DFT results

At the PET-OMAD-S (machine-learned potential) level, Al2In3NP4 (No. 160) shows a unit-cell volume (hexagonal axes) of 635.5 Å³ and a number of atoms in the cell of 30.
According to SevenNet-l3i5 (machine-learned potential), CoTiLiNaO4 (No. 8) has a unit-cell volume of 166.0 Å³, a number of formula units Z of 2 and a volume per atom of 10.38 Å³.
At the r2SCAN+rVV10 level, Sc4GaTe3 (Pm-3m) shows a unit cell volume (8 atoms) of 193.5 Å³.
According to SCAN+rVV10, RuPbO3 (No. 11) has a unit cell volume of 130.5 Å³, a number of atoms in the cell of 10 and a volume per atom of 13.05 Å³.
At the PET-OMAD-S+D3(BJ) (machine-learned potential) level, Bi2OS2 (No. 129) shows a unit cell volume of 206.9 Å³ and a number of atoms in the cell of 10.
According to vdW-DF3-opt2, chalcopyrite SnMgAs2 has a unit cell volume of 447.2 Å³, a number of atoms in the cell of 16 and a volume per atom of 27.95 Å³.
According to DFT (r2SCAN), SnIn (No. 141) has a cell volume of 214.7 Å³, a number of formula units Z of 4 and a volume per atom of 26.84 Å³.
According to DFT (r2SCAN), Sc4As3Se (Pm-3m) has a cell volume V (8 atoms) of 163.3 Å³ and a volume per atom of 20.41 Å³.
According to PET-OMat-S (machine-learned potential), MnMoWB2 (No. 65) has a unit cell volume of 211.6 Å³ and a number of atoms in the cell of 20.
According to WC, VMn2 (Fd-3m) has a unit cell volume (24 atoms) of 277.1 Å³.
At the DFT-PBEsol level, Cd4CsAs3 (No. 166) shows a conventional cell volume (hexagonal axes, Z = 3) of 655.0 Å³.
At the CHGNet 0.3.0 (machine-learned potential) level, Al3CuCo (No. 107) shows a unit-cell volume (10 atoms) of 132.2 Å³.
At the r2SCAN+SOC level, Al7P4SbAs2 (No. 1) shows a unit-cell volume of 312.1 Å³ and a number of formula units Z of 1.
At the SevenNet-0+D3(BJ) (machine-learned potential) level, Cu2GeSe3 (No. 9) shows a cell volume of 510.7 Å³ and a number of atoms in the cell of 24.
According to r2SCANh, ThSi2-type BaGe2 has a volume of the conventional unit cell (12 atoms) of 338.6 Å³.
According to PET-OMat-S (machine-learned potential), Li2RbCsBr4 (No. 38) has a unit cell volume of 549.7 Å³ and a number of formula units Z of 2.
According to hybrid DFT (HSE06), Zn2Li3SbO6 (No. 12) has a cell volume of 231.1 Å³ and a number of formula units Z of 2.
According to r2SCAN+SOC, Ca3MgGe6 (Pm) has a volume of the conventional unit cell (Z = 1) of 265.2 Å³.
According to PET-OMAD-S (machine-learned potential), In3Cu7 (No. 5) has a volume of the conventional unit cell of 285.1 Å³ and a number of atoms in the cell of 20.
According to DFT-PBEsol, PbRhHfLi (No. 216) has a unit cell volume of 269.8 Å³ and a number of formula units Z of 4.
At the hybrid DFT (HSE06) level, CuEuTeF (No. 129) shows a unit cell volume of 166.7 Å³, a number of formula units Z of 2 and a volume per atom of 20.83 Å³.
At the DFT (r2SCAN) level, CrAsO4 (No. 62) shows a cell volume V (24 atoms) of 268.8 Å³.
According to DFT (r2SCAN), IrLiF5 (No. 15) has a cell volume (28 atoms) of 361.2 Å³.
According to PET-OMAD-S (machine-learned potential), InAl2P2Bi (No. 44) has a cell volume V of 303.1 Å³, a number of formula units Z of 2 and a volume per atom of 25.26 Å³.